{"compound": "Ba2Ag3In6", "space_group": "No. 189", "method": "r²SCAN", "unit cell volume (Z = 1) [Å³]": 306.2}
{"compound": "ICl", "space_group": "No. 14", "method": "r2SCAN+rVV10", "cell volume V [Å³]": 533.6, "number of atoms in the cell": 16, "volume per atom [Å³]": 33.35}